Calculations on cubic VFeSb with PBEsol yield a unit cell volume (12 atoms) of 187.4 Å³.